Simulation summary

Formula & Space group & Method & Remark & Result \\
\hline
KFeO$_{2}$ & #62 & r²SCAN+U & - & net magnetic moment 0.00 μB/formula unit \\
RhAu & #123 & LDA & - & magnetic moment 0.00 μB/formula unit \\
PdNi$_{5}$ & #189 & PBEsol+SOC & another spin order may be lower & magnetic moment per formula unit 3.51 μB \\
Pt$_{2}$SbTe$_{2}$ & #194 & r²SCAN+D4 & - & net magnetic moment 0.00 μB/formula unit \\
SrCd$_{23}$Be$_{6}$Se$_{30}$ & #1 & HSEsol & - & total magnetic moment per formula unit 0.00 μB \\
Pd$_{2}$Cu & #139 & r2SCAN & - & magnetic moment 0.00 μB per formula unit \\
Ni4AuIn & F-43m & PBE & - & net magnetic moment 0.00 μB/formula unit \\
TaRh$_{2}$Pd & #139 & r2SCAN & - & M$_{tot}$ 0.00 μB per formula unit \\
NaCa$_{3}$Al$_{5}$SiO$_{13}$ & #1 & r2SCAN & - & total magnetic moment 0.00 μB/formula unit \\
Mg$_{5}$FeS$_{6}$ & #12 & optB88-vdW & another spin order may be lower & net moment per formula unit 4.00 μB \\
LaAuO2 & P63/mmc & HSE06 & - & magnetic moment 0.00 μB per formula unit \\
zircon-type DyAsO$_{4}$ & - & HSE06 & other calculations of this phase find no net moment & total spin moment 5.00 μB per formula unit \\
RbCrF$_{3}$ & #12 & HSE06 & another spin order may be lower & net magnetic moment 4.0 μB per formula unit \\
Sr$_{2}$Sc$_{2}$O$_{5}$ & #12 & r2SCAN & - & magnetic moment per formula unit 0.00 μB \\
SrPtTeO$_{6}$ & #149 & r2SCAN & - & magnetic moment 0.00 μB per formula unit \\
AcScSe$_{2}$S & #63 & r2SCAN & - & net magnetic moment 0.00 μB per formula unit \\
Mg3Sn & Pm-3m & PBE & - & total spin moment 0.00 μB/formula unit \\
zircon-type GdAsO$_{4}$ & - & SOGGA11 & other calculations of this phase find no net moment & magnetic moment 7.00 μB/formula unit \\
Er$_{2}$SbO$_{2}$ & #139 & PBEsol+SOC & another spin order may be lower & total spin moment 5.45 μB per formula unit \\
Ba10LaEu & I4/mmm & HSE06 & another spin order may be lower & M$_{tot}$ 6.53 μB per formula unit \\
Ti$_{2}$PbCBi$_{2}$ & #194 & r2SCAN & - & magnetic moment per formula unit 0.00 μB \\
NiPtZn & #38 & r2SCAN & - & total magnetic moment 0.38 μB per formula unit \\
ScTi$_{5}$N$_{3}$ & #74 & r2SCAN & - & total magnetic moment per formula unit 0.00 μB \\
La$_{2}$Zn$_{17}$ & #166 & r2SCAN & - & total magnetic moment 0.00 μB per formula unit \\
GeSiS$_{4}$ & #82 & r²SCANh & - & magnetic moment per formula unit 0.00 μB \\
CsPbBr$_{2}$Cl & #62 & r²SCAN+rVV10 & - & magnetic moment 0.00 μB per formula unit \\
GeSb2Se6 & P-1 & r²SCAN+rVV10 & - & total magnetic moment per formula unit 0.00 μB \\
UZr$_{2}$O$_{6}$ & #12 & OFR2 & another spin order may be lower & total spin moment 2.00 μB per formula unit \\
LaLuS$_{3}$ & #63 & r2SCAN & - & magnetic moment per formula unit 0.00 μB \\
KAuS$_{2}$ & #55 & r2SCAN & - & total spin moment 0.00 μB/formula unit \\
NaMn$_{2}$Pd$_{4}$O$_{12}$ & #10 & r²SCAN+U & the magnetic order is undecided & magnetic moment 7.00 μB/formula unit \\
ThRhAsN & P4/nmm & r2SCAN & the magnetic order is undecided & net magnetic moment 0.29 μB per formula unit \\